Within hybrid DFT (HSE06), Sr2MgAlIn2 in Cm is found to have a lowest optical phonon at the zone centre (negative if imaginary) of 68.02 cm⁻¹.
Within DFT (r2SCAN), Ru$_2$CrAl in P4/mmm, no. 123 is found to have a log moment slope with log volume of 2.67 and a hydrostatic bulk modulus of 234 GPa.
Within hybrid DFT (HSE06), Pd$_{Zr}$ in amorphous O$_{0.6667}$Zr$_{0.3333}$ (remark: this method failed its lab check; a learned potential made the glass) is found to have a standard deviation over sites of the transition level above valence band (+1/0) of 0.41 eV, a standard deviation over sites of the transition level above valence band (0/-1) of 0.62 eV, a standard deviation over sites of the transition level above valence band (-1/-2) of 0.54 eV, a standard deviation over sites of the transition level above valence band (-2/-3) of 0.22 eV, a standard deviation over sites of the transition level above valence band (-3/-4) of 0.46 eV and a standard deviation over sites of the transition level above valence band (+1/-1) of 0.15 eV.
Mn$_4$P$_6$ON$_{12}$ in I$\bar{4}$3m, no. 217 was studied in r2SCAN and HSE06, where its strongest infrared line equals 1027 cm-1, its strongest infrared line's intensity equals 13045 km/mol, its total infrared intensity equals 27424 km/mol and its highest polar longitudinal frequency equals 1157 cm-1.
Within DFT (r2SCAN), AgAl3 in P2/c is found to have a mean Bader charge (Ag) of -0.92 e and a mean Bader charge (Al) of 0.31 e.
Rb$_2$CuMnS$_4$ in Fddd, no. 70 was studied in r2SCAN+rVV10 shifted to the HSE06 gap, where its computed onset above band gap equals 0.21 eV, its direct absorption at 589 nm equals 18 per μm and its efficiency of an ideal solar cell 0.5 μm thick by direct absorption equals 16.6 %.
Within DFT (PBEsol), MgZn3S3Se in R3m is found to have a formation energy of -0.92 eV/atom.
Within DFT (r2SCAN), Ca$_8$LaPd$_6$ in R$\bar{3}$, no. 148 is found to have a mean Bader charge (Ca) of 1.28 e, a mean Bader charge (La) of 1.33 e and a mean Bader charge (Pd) of -1.92 e.
Within DFT (LDA), WCl4 in C2/m is found to have a magnetic moment of 0.00 μB/atom.
Within hybrid DFT (HSE06), N on O's site in Ra2In2O5 in Ima2 (site 4b at 0.25 0.65 0.34) is found to have a transition level above valence band (0/-1) of 1.65 eV and a transition level below conduction band (0/-1) of 0.23 eV.
BaSr$_2$LaPd in P4/mmm, no. 123 was studied in DFT (r2SCAN), where its mean Bader charge (Ba) equals 0.31 e, its mean Bader charge (Sr) equals 1.07 e, its mean Bader charge (La) equals -0.02 e and its mean Bader charge (Pd) equals -2.42 e.
Within hybrid DFT (HSE06), D022 NbPd$_3$ (remark: doubtful: it includes the strain energy of another functional's geometry) is found to have a formation energy of -0.55 eV/atom.